crystal, symmetry, theory, static dielectric constant
FeMg₂F₆, "P4₂/mnm, No. 136", r2SCAN+U and HSE06, 5.6